We ran r²SCAN+rVV10 on monoclinic ThTe₂I₂ (C2/m, monoclinic) and found that its mean Bader charge (Th) is 2.07 e, its mean Bader charge (Te) is -0.45 e and its mean Bader charge (I) is -0.59 e.

We ran r²SCAN on trigonal BaPdCr₂O₈ (P3̄, trigonal) and found that its elastic constant (C15) is -4.5 GPa.

When rhombohedral PtAg (R3̄m, rhombohedral) (biaxial ε_∥ = -0.5%, (0001) plane) is calculated with PET-OMat-S (machine-learned potential), the energy relative to the unstrained cell is 0.720 meV/atom and the mean in-plane stress, positive in tension is -1.417 GPa.

We ran rSCAN on tetragonal Nb₂VRh (P4/mmm, tetragonal) (remark: doubtful: it includes the strain energy of another functional's geometry) and found that its energy of formation is -0.24 eV per atom.

We ran GGA-PBEsol on a slab cut parallel to the (100) plane of FePt₂Ni (thickness of about 9 Å, with substitution of the outermost Fe by Mn) and found that its work function is 4.96 eV.

When VO2 (Fm-3m) (on the lattice of WO2) is calculated with PBEsol+DMFT, the largest lasting moment of a d shell in the paramagnet is 1.042 μB and the largest instantaneous moment of a d shell is 1.569 μB.

When trigonal MgLaNi₂Bi₂ (P3̄m1, trigonal) is calculated with AM05 (remark: doubtful: it includes the strain energy of another functional's geometry), the energy of formation is -0.38 eV per atom.

When Li2ZnGeO4 (Pc) is calculated with r²SCAN+rVV10, the shear modulus is 45 GPa and the Young's modulus is 116 GPa.